Computed values

Task: estimate the LDA result for rhombohedral KRbCd₂O₃ (R3̄m).
Answer: unit cell volume (hexagonal axes, Z = 3) 525.0 Å³

Q: What does r²SCAN give for AgCuS (P21/m)?
A: The unit cell volume (18 atoms) is 299.3 Å³.

Q: What does PBE give for tetragonal LuCo₄Sn₂ (P4₂/mnm)?
A: The unit cell volume (14 atoms) is 227.5 Å³.

Task: estimate the r²SCAN+rVV10 result for orthorhombic BiScIrO₆ (P2₁2₁2₁).
Answer: unit cell volume 442.1 Å³, number of formula units Z 4 and volume per atom 12.28 Å³